Simulation summary

* Fm-3m Cu(111) on Pnma Ca2Ge(100), fit 2: r2SCAN+rVV10 (remark: this method failed a lab check: work of separation) work of separation 1.31 J/m²